Calculated properties

We ran r²SCAN on Hf3WN4 (space group Pm-3m) and found that its volume of the conventional unit cell (8 atoms) is 89.84 Å³ and its volume per atom is 11.23 Å³. When Sr$_5$Si$_7$ (space group P$\bar{6}$2m) is calculated with r²SCAN, the volume of the conventional unit cell (Z = 1) is 305.6 Å³ and the volume per atom is 25.47 Å³. We ran r2SCAN-L on Zr$_4$ZnN$_5$ (space group Pmm2) and found that its volume of the conventional unit cell (Z = 2) is 280.6 Å³ and its volume per atom is 14.03 Å³. When SnSi$_2$CGe$_2$ (space group Imm2) is calculated with PET-OMat-S (machine-learned potential), the volume of the conventional unit cell is 235.9 Å³ and the number of formula units Z is 2. We ran GGA-PBEsol on Ba$_2$SeTe (space group P4/nmm) and found that its volume of the conventional unit cell is 353.5 Å³ and its number of formula units Z is 2. When HgP$_2$ (space group P$\bar{3}$m1) is calculated with r2SCAN+rVV10, the volume of the conventional unit cell is 68.55 Å³ and the number of atoms in the cell is 3. When AlLuMgO$_4$ (space group R3m) is calculated with r2SCAN+D3(BJ), the volume of the conventional unit cell (hexagonal axes) is 238.4 Å³ and the number of formula units Z is 3. When ordered Sn$_{0.25}$Ge$_{0.75}$S$_{0.25}$Se$_{0.75}$ (space group Pmm2) is calculated with GGA-PBEsol, the volume of the conventional unit cell (8 atoms) is 179.4 Å³ and the volume per atom is 22.43 Å³. When TaSi$_2$P$_4$ (space group R3m) is calculated with r²SCAN, the volume of the conventional unit cell (hexagonal axes) is 416.2 Å³, the number of formula units Z is 3 and the volume per atom is 19.82 Å³. When InGaAl2P4 (space group P-4m2) is calculated with DFT-LDA, the volume of the conventional unit cell is 168.4 Å³, the number of formula units Z is 1 and the volume per atom is 21.06 Å³. We ran MS-PBEl on Mo$_3$Ti$_3$Ge$_2$Si (space group P$\bar{6}$2m) and found that its volume of the conventional unit cell is 138.4 Å³, its number of atoms in the cell is 9 and its volume per atom is 15.38 Å³. We ran r2SCAN+rVV10 on C$_{12}$H$_{11}$ClN$_4$O (space group P$\bar{1}$) and found that its volume of the conventional unit cell (58 atoms) is 562.6 Å³.